LaAgAu2 (I4/mmm), on the lattice of LaRhAu2
functional: HSE06
density of states within about 0.2 eV of the Fermi energy: 0.582 states/eV per atom
mean carrier speed at the Fermi energy: 4.686 10⁵ m/s

W2NbS3Te3 (Cm), freestanding sheet, 2 monolayers
functional: rVV10
density of states within about 0.2 eV of the Fermi energy: 0.452 states/eV per atom

Re2N (P63/mmc)
functional: LDA
density of states within about 0.2 eV of the Fermi energy: 0.367 states/eV per atom

LaPd6As (P4/mmm)
functional: WC
density of states within about 0.2 eV of the Fermi energy: 0.449 states/eV per atom

Rh2Ni2Mg3In (Fmmm), +3% biaxial strain in the (100) plane, other dimensions held
functional: r2SCAN+rVV10
density of states within about 0.2 eV of the Fermi energy: 0.245 states/eV per atom
strain-induced change in total energy: 21.96 meV/atom
mean in-plane stress σ∥ (positive = tensile): 7.583 GPa

SnNi4Lu (Cmmm)
functional: HSE06
density of states within about 0.2 eV of the Fermi energy: 0.481 states/eV per atom
Hill shear modulus: 64.36 GPa
isotropic Young's modulus in the Voigt–Reuss–Hill (VRH) scheme: 168.0 GPa
Poisson's ratio from the Hill-averaged bulk and shear moduli: 0.305
aggregate compressional wave velocity VP: 4.814 km s⁻¹
transverse acoustic velocity vT in polycrystalline form: 2.551 km s⁻¹

Ir2MoTi3 (Cmmm)
functional: HSE06
density of states within about 0.2 eV of the Fermi energy: 0.191 states/eV per atom

Ba2NiGe (R3m)
functional: r²SCAN
density of states within about 0.2 eV of the Fermi energy: 0.777 states/eV per atom
mean carrier speed at the Fermi energy: 2.641 10⁵ m/s
intraband plasma frequency ωp (isotropic average): 2.365 eV
in-plane Drude plasma frequency: 2.679 eV
ωp ∥ c: 1.556 eV
orientation-averaged ρλ product: 39.05 10⁻¹⁶ Ω m²

PdMoNb6 (Cmmm)
functional: LDA
density of states within about 0.2 eV of the Fermi energy: 0.812 states/eV per atom

SnAg2Cu3 (Amm2), [100] axis strained uniaxially by +3.6%
functional: r²SCAN
density of states within about 0.2 eV of the Fermi energy: 0.275 states/eV per atom
strain-induced change in total energy: 3.027 meV/atom
longitudinal stress in uniaxial tension (+) or compression (−): 1.587 GPa

Pt3TeSe5 (R3)
functional: HSE06+D3(BJ)
density of states within about 0.2 eV of the Fermi energy: 0.123 states/eV per atom

Cd3BeS2Se2 (R3m)
functional: AM05
density of states within about 0.2 eV of the Fermi energy: 0.136 states/eV per atom

Zn3Te2Se (Immm)
functional: PBEsol
density of states within about 0.2 eV of the Fermi energy: 0.391 states/eV per atom
Hill shear modulus: 30.66 GPa
isotropic Young's modulus in the Voigt–Reuss–Hill (VRH) scheme: 79.91 GPa
Poisson's ratio from the Hill-averaged bulk and shear moduli: 0.303
aggregate compressional wave velocity VP: 3.963 km s⁻¹
transverse acoustic velocity vT in polycrystalline form: 2.106 km s⁻¹

PdHf2N (Cmcm), [100] axis strained uniaxially by +3%
functional: PBEsol
density of states within about 0.2 eV of the Fermi energy: 0.633 states/eV per atom
strain-induced change in total energy: 8.648 meV/atom
longitudinal stress in uniaxial tension (+) or compression (−): 6.333 GPa

Al2RhLa (Cmcm), (110) face, 11.8-Å-thick slab
functional: PBEsol
density of states within about 0.2 eV of the Fermi energy: 0.692 states/eV per atom

Ti6CSb2 (P-62m)
functional: r2SCAN+SOC
density of states within about 0.2 eV of the Fermi energy: 0.854 states/eV per atom

NbHf4S10 (C2/m), freestanding sheet, 2 monolayers
functional: rVV10
density of states within about 0.2 eV of the Fermi energy: 0.341 states/eV per atom

PtCu2Ga (P4/mmm)
functional: PBEsol
density of states within about 0.2 eV of the Fermi energy: 0.421 states/eV per atom
mean carrier speed at the Fermi energy: 6.316 10⁵ m/s
Hill shear modulus: 57.71 GPa
isotropic Young's modulus in the Voigt–Reuss–Hill (VRH) scheme: 156.8 GPa
elastic constant C11: 240.9 GPa
elastic constant C12: 174.0 GPa

InAg2 (C2/m), in the Mg2In lattice
functional: PBEsol+D3(BJ)
density of states within about 0.2 eV of the Fermi energy: 0.338 states/eV per atom

BaCu2BP (I4mm), on the lattice of BaIr2BP
functional: PBEsol
density of states within about 0.2 eV of the Fermi energy: 0.450 states/eV per atom
intraband plasma frequency ωp (isotropic average): 4.063 eV
in-plane Drude plasma frequency: 4.628 eV
ωp ∥ c: 2.585 eV
orientation-averaged ρλ product: 15.91 10⁻¹⁶ Ω m²
product of resistivity and electron mean free path in the ab plane: 12.53 10⁻¹⁶ Ω m²

AlCuNiTi (F-43m), (110) face, 6.2-Å-thick slab
functional: r²SCAN
density of states within about 0.2 eV of the Fermi energy: 0.734 states/eV per atom

ZnPd8 (I4/mmm)
functional: PBEsol
density of states within about 0.2 eV of the Fermi energy: 1.238 states/eV per atom
Hill shear modulus: 60.74 GPa
isotropic Young's modulus in the Voigt–Reuss–Hill (VRH) scheme: 165.2 GPa
elastic constant C11: 300.0 GPa
elastic constant C12: 117.3 GPa
elastic constant C13: 173.8 GPa

Ca2ZrFeO6 (Fm-3m)
functional: vdW-DF
density of states within about 0.2 eV of the Fermi energy: 0.384 states/eV per atom
spin polarisation near the Fermi level: -100 %
maximum site-projected spin moment: 1.716 Bohr magnetons

Nb3C2 (P-3m1)
functional: r2SCAN+SOC
density of states within about 0.2 eV of the Fermi energy: 0.517 states/eV per atom

β-niobium subcarbide (P-31m)
functional: HSE12s
density of states within about 0.2 eV of the Fermi energy: 0.334 states/eV per atom

PtLaAs (I4_1md), (110) face, 4.5-Å-thick slab
functional: PBEsol
density of states within about 0.2 eV of the Fermi energy: 0.666 states/eV per atom

SnNbTi2 (P4/mmm)
functional: PBEsol
density of states within about 0.2 eV of the Fermi energy: 0.738 states/eV per atom
mean carrier speed at the Fermi energy: 3.544 10⁵ m/s
Hill shear modulus: 60.34 GPa
isotropic Young's modulus in the Voigt–Reuss–Hill (VRH) scheme: 157.1 GPa
elastic constant C11: 188.0 GPa
elastic constant C12: 115.2 GPa

MnBiCu2Se4 (I-42m), in the Cu2InMnSe4 lattice
functional: r²SCAN
density of states within about 0.2 eV of the Fermi energy: 0.307 states/eV per atom
spin polarisation near the Fermi level: 75.51 %
maximum site-projected spin moment: 4.121 Bohr magnetons

L10 HgPd, [100]–[001] shear strain: +4.5%
functional: LDA
density of states within about 0.2 eV of the Fermi energy: 0.265 states/eV per atom
mean carrier speed at the Fermi energy: 10.00 10⁵ m/s
strain-induced change in total energy: 8.615 meV/atom
shear stress σs: 3.564 GPa

Al7Hf (Fm-3m), in the HfGa7 lattice
functional: r2SCAN+SOC
density of states within about 0.2 eV of the Fermi energy: 0.513 states/eV per atom

MnAl (Pm-3m), +2.4% biaxial strain in the (001) plane, other dimensions held
functional: PBEsol
density of states within about 0.2 eV of the Fermi energy: 1.062 states/eV per atom
mean carrier speed at the Fermi energy: 2.542 10⁵ m/s
spin polarisation near the Fermi level: -78.11 %
maximum site-projected spin moment: 1.893 Bohr magnetons
strain-induced change in total energy: 13.45 meV/atom
mean in-plane stress σ∥ (positive = tensile): 7.005 GPa
experiment: unstrained MnAl (τ, P4/mmm): ordered moment = 1.94 μB (for Mn)

Zr2TaSe6 (R-3), sheet, 1 layer
functional: LDA
remark: doubtful: the average over energy may be far from the value at the Fermi level itself, and can even change the other way
density of states within about 0.2 eV of the Fermi energy: 0.447 states/eV per atom